First-principles data

r²SCAN predicts that Ti2CuAu2 (space group C2/m) has a V/N of 15.9 Å³/atom.
r²SCAN predicts that tetragonal SrRh2Ga2B (space group P4/mmm, No. 123) has a lightness (L*) of 69, an a* of -3, a b* of -4 and a chroma (C*_ab) of 5.
r²SCAN predicts that MgGa2GeN4 (space group I-42m) has a Ge–N nearest-neighbor distance of 1.87 angstrom, a Ga–N nearest-neighbor distance of 1.96 angstrom and a Mg–N nearest-neighbor distance of 2.06 angstrom.
r2SCAN+U gives tetragonal Mg14CoMnO16 (space group P4/mmm, No. 123) a largest sphere-integrated spin magnetic moment of 4.14 μ_B.
optB88-vdW gives hexagonal Ni3InSn2 (space group P6/mmm, No. 191) a D(E) averaged from about 0.4 eV below to about 0.4 eV above E_F of 0.435 states/eV per atom.
HSE06 + spin-orbit coupling predicts that monoclinic Cu2ZrTeSe2 (space group C2/m, No. 12) has an intrinsic Seebeck coefficient at 300 K with DOS scattering of 688 μV K⁻¹, an intrinsic Seebeck coefficient at 600 K with DOS scattering of 392 μV K⁻¹ and an intrinsic Seebeck coefficient at 900 K with DOS scattering of 287 μV K⁻¹.
r²SCAN predicts that RbCO2N4 (space group C2/c) has a CBM effective mass of 7.00 m0.
HSE06 predicts that tetragonal HfRu2Cd (space group P4/mmm, No. 123) has a frequency of the lowest Γ-point optical mode (negative values denote imaginary frequencies) of 90.43 cm⁻¹.
r²SCAN predicts that tetragonal SrIrIn5 (space group P4/mmm, No. 123) has an average net Bader charge per Sr atom of 1.23 e, an average net Bader charge per Ir atom of -1.36 e and an average net Bader charge per In atom of 0.03 e.
r²SCAN gives MgCuAs2 (space group Fmmm) an E_f of -0.22 eV atom⁻¹.
PBEsol gives FeRuAlP (space group Pmm2) (2 + 2 superlattice) a magnetization M of 0.21 Bohr magnetons per atom.
r2SCAN+U predicts that LiPbMoF6 (space group P-31c) has a N_v at 300 K of 1.1e+20 cm^-3, a splitting between the top valence band and the next same-spin band of 0.12 eV and an energy distance to the opposite-spin VBM of 1.78 eV.
r2SCAN with HSE06 band edges predicts that cubic MgZn3S4 (space group P-43m, No. 215) has a p-type Fermi-level pinning energy relative to the valence band maximum of -0.04 eV and an n-type doping limit below the CBM of 0.08 eV.
PBEsol predicts that CsZnAlP2 (space group C2/m) has a V/N of 25.2 Å³/atom.
r²SCAN gives monoclinic Hf2CoRhBi2 (space group Pm, No. 6) a Bi 6s electron count per atom (filled states) of 1.6, an occupied Bi 6s band centre relative to the VBM of -11.73 eV, a Bi 6p electron count per atom (filled states) of 3.6 and an occupied Bi 6p band centre relative to the VBM of -3.61 eV.
HSE12s predicts that monoclinic Mo3Cu (space group P2/m, No. 10) (in the unit cell of Mo3Ag) has a frequency of the lowest Γ-point optical mode (negative values denote imaginary frequencies) of 67.90 cm⁻¹.